Simulation summary

TaGe2 (Fddd)
functional: vdW-DF2
cell volume: 435.5 Å³
number of atoms in the cell: 24